Q: What does DFT (LDA) give for trigonal platinum dibismuthide in No. 157?
A: The cell volume V is 226.0 Å³ and the number of formula units Z is 3.

Task: estimate the HSE06+D3 result for ordered BCl1.5I1.5 in No. 174.
Answer: cell volume V (8 atoms) 314.6 Å³

Q: What does PET-OMat-S (machine-learned potential) give for Ni2ScLaSi2 in No. 164?
A: The cell volume V is 105.8 Å³, the number of atoms in the cell is 6 and the volume per atom is 17.64 Å³.

Q: What does DFT-r2SCAN give for ZnTc2MoW2Hf2 in No. 123?
A: The cell volume V (Z = 1) is 131.3 Å³ and the volume per atom is 16.41 Å³.

Task: estimate the SCAN result for TlBiS2 in R-3m.
Answer: cell volume V (hexagonal axes, 12 atoms) 324.8 Å³

Task: estimate the DFT-PBEsol result for Pt7Cu in No. 225.
Answer: cell volume V 467.3 Å³, number of atoms in the cell 32 and volume per atom 14.60 Å³

Task: estimate the DFT-r2SCAN result for rubidium tetraperoxomolybdate(VI) (Rb2Mo(O2)4) in No. 14.
Answer: cell volume V 709.3 Å³ and number of atoms in the cell 44

Task: estimate the DFT-r2SCAN result for AlBe2Ti2Ge in No. 187.
Answer: cell volume V (6 atoms) 79.50 Å³

Task: estimate the rVV10 result for ordered ReS0.5Te1.5 in No. 156.
Answer: cell volume V (6 atoms) 146.5 Å³

Q: What does SevenNet-l3i5 (machine-learned potential) give for Fe2P-type Pt2Ge?
A: The cell volume V is 143.2 Å³, the number of formula units Z is 3 and the volume per atom is 15.91 Å³.

Task: estimate the SevenNet-0 (machine-learned potential) result for Ni2Ti in No. 63.
Answer: cell volume V 147.0 Å³, number of atoms in the cell 12 and volume per atom 12.25 Å³

Q: What does rev-vdW-DF2 give for magnesium bromide (MgBr2) in No. 164?
A: The cell volume V is 79.79 Å³ and the number of formula units Z is 1.

Task: estimate the TM result for ordered PtIn0.2Al0.8 in No. 123.
Answer: cell volume V 149.2 Å³ and number of atoms in the cell 10

Task: estimate the DFT-r2SCAN result for Pd in Fm-3m.
Answer: cell volume V (4 atoms) 59.94 Å³ and volume per atom 14.98 Å³

Q: What does r²SCAN+SOC give for HfNb3CN3 in No. 99?
A: The cell volume V is 88.84 Å³, the number of atoms in the cell is 8 and the volume per atom is 11.11 Å³.

Q: What does DFT-PBEsol give for MnRb2CsO4 in No. 121?
A: The cell volume V (16 atoms) is 336.2 Å³.

Q: What does rev-vdW-DF2 give for WTaSe2Te2 in P-6m2?
A: The cell volume V (6 atoms) is 141.9 Å³.

Task: estimate the DFT-r2SCAN result for chalcopyrite InGaP2 in I-42d.
Answer: cell volume V (16 atoms) 365.1 Å³

Task: estimate the DFT-r2SCAN result for Ga4Mg2La3 in No. 12.
Answer: cell volume V 454.9 Å³, number of atoms in the cell 18 and volume per atom 25.27 Å³

Q: What does PET-OMAD-S (machine-learned potential) give for Al5RhTa in No. 123?
A: The cell volume V (Z = 1) is 111.4 Å³.

Q: What does DFT-PBEsol give for ZrRaO3 in No. 221?
A: The cell volume V is 75.06 Å³ and the number of atoms in the cell is 5.

Q: What does DFT-PBE give for Y2Sc2AlN5 in C2/m?
A: The cell volume V is 248.4 Å³ and the number of formula units Z is 2.

Q: What does DFT-r2SCAN give for Pd5Cu3 in Cmmm?
A: The cell volume V is 219.7 Å³ and the number of atoms in the cell is 16.

Q: What does DFT-r2SCAN give for Mg2Co10As3P in C2 (remark: doubtful: it relaxed to a cell whose proportions differ from the given one's by over 8%)?
A: The cell volume V is 405.1 Å³ and the number of formula units Z is 2.

Q: What does DFT-r2SCAN give for Al2CuAgAu4 in No. 166?
A: The cell volume V (hexagonal axes, 24 atoms) is 382.0 Å³.

Task: estimate the r²SCAN+rVV10 result for Co2TiZrGe2 in No. 8.
Answer: cell volume V 174.9 Å³ and number of formula units Z 2

Q: What does DFT-PBEsol give for TaZrN2 in P-6?
A: The cell volume V (Z = 3) is 145.4 Å³ and the volume per atom is 12.12 Å³.

Q: What does DFT-PBEsol give for BaH4O2Br2 in No. 15?
A: The cell volume V (Z = 4) is 550.9 Å³.

Task: estimate the GFN1-xTB (tight binding) result for ordered InP0.5As0.5 in No. 8.
Answer: cell volume V (16 atoms) 436.0 Å³ and volume per atom 27.25 Å³

Q: What does r²SCAN+rVV10 give for Be2Te7Cl6 in No. 58?
A: The cell volume V is 879.3 Å³ and the number of formula units Z is 2.

Task: estimate the DFT-r2SCAN result for Al6Cr in No. 149.
Answer: cell volume V 635.5 Å³ and number of formula units Z 6

Task: estimate the DFT-PBEsol result for AlGa2P3 in No. 9.
Answer: cell volume V (24 atoms) 485.3 Å³ and volume per atom 20.22 Å³